When F6 Hg4 O1 (P63mc) is calculated with r2SCAN, the magnetic moment is 0.00 μB per formula unit.
When awaruite (Ni3Fe) is calculated with SCAN, the magnetic moment is 5.33 μB per formula unit.
When Ge2 La1 Mn1 Ru1 (I-4m2) is calculated with r2SCAN, the magnetic moment is 2.81 μB per formula unit.
When SrVO3 (P21/m) is calculated with B1WC, the magnetic moment is 1.0 μB per formula unit.
When Ag1 Co1 Sb1 Te3 (P21) is calculated with r²SCAN+rVV10, the magnetic moment is 0.00 μB per formula unit.
When Al1 Cu1 Hg1 I6 (C2) is calculated with r²SCAN+rVV10, the magnetic moment is 0.00 μB per formula unit.
We ran r2SCAN on Al1 Ca2 O6 Ta1 (R3) and found that its magnetic moment is 0.00 μB per formula unit.
When Cl2 O2 U1 (Pnma) is calculated with r2SCAN, the magnetic moment is 0.00 μB per formula unit.
When Fe1 Mo1 O6 Pb2 (Fm-3m) is calculated with r²SCAN+rVV10, the magnetic moment is 4.0 μB per formula unit.
We ran BEEF-vdW on YSc2OsC4 (Immm) and found that its magnetic moment is 0.00 μB per formula unit.
We ran r²SCAN+rVV10 on As1 Ge1 Sb1 Se5 (Pna21) and found that its magnetic moment is 0.00 μB per formula unit.
When Cr1 F2 (C2/m) is calculated with PBE, the magnetic moment is 0.00 μB per formula unit.
When Cr1 Cu1 Te2 (P-3m1) is calculated with vdW-DF-cx (remark: other calculations of this phase find no net moment), the magnetic moment is 3.10 μB per formula unit.
When Ni3 Pt1 (R-3m) is calculated with PBEsol, the magnetic moment is 2.25 μB per formula unit.
We ran r2SCAN on Ag4 Se4 Zr1 (I-42m) and found that its magnetic moment is 0.00 μB per formula unit.
When MnCoNbSi2 (I-4m2) is calculated with HSE12s (remark: not the ground state), the magnetic moment is 5.17 μB per formula unit.
We ran r²SCAN+U on Ba5 Ni3 O15 Ti2 (P-3m1) and found that its magnetic moment is 0.00 μB per formula unit.
We ran r²SCAN+U on Cr1 Mo7 O48 Ta16 (P1) (remark: the magnetic order is undecided) and found that its magnetic moment is 2.00 μB per formula unit.
When AgCo4Sn (F-43m) is calculated with PBEsol (remark: another spin order may be lower), the magnetic moment is 5.91 μB per formula unit.
We ran r²SCAN+U on F6 Ni1 Pt1 (R-3) and found that its magnetic moment is 2.0 μB per formula unit.
We ran r²SCAN+rVV10 on Au1 Cs1 Mn1 Te2 (Cmme) and found that its magnetic moment is 0.00 μB per formula unit.
We ran r2SCAN on Sc3Ir2 (I4/mmm) and found that its magnetic moment is 0.00 μB per formula unit.
When Pt1 Sn3 Ta2 (Cmcm) is calculated with r2SCAN, the magnetic moment is 0.00 μB per formula unit.
When B1 Zr1 (Cmcm) is calculated with r2SCAN (remark: the magnetic order is undecided), the magnetic moment is 0.2 μB per formula unit.
When Ag1 Co15 Sn4 (P4/mmm) is calculated with PBEsol (remark: another spin order may be lower), the magnetic moment is 18.27 μB per formula unit.
We ran HSE06 on Ga5 Mn2 Ti1 (I4/mmm) and found that its magnetic moment is 6.35 μB per formula unit.
We ran r2SCAN on Ag2 Ba1 Ge4 Th3 (R-3m) and found that its magnetic moment is 0.00 μB per formula unit.
When C3 Sc2 V2 (C2/m) is calculated with r²SCAN+rVV10, the magnetic moment is 0.00 μB per formula unit.
When Cl1 F4 Pb2 Rb1 (P4mm) is calculated with HSEsol, the magnetic moment is 0.00 μB per formula unit.
We ran r2SCAN on YbBe8As2P4 (Immm) and found that its magnetic moment is 0.00 μB per formula unit.
When K1 N2 Nb1 (R-3m) is calculated with r²SCAN+rVV10, the magnetic moment is 0.00 μB per formula unit.
We ran r2SCAN on Au4 Hf8 K1 Os6 (P4/mmm) and found that its magnetic moment is 0.00 μB per formula unit.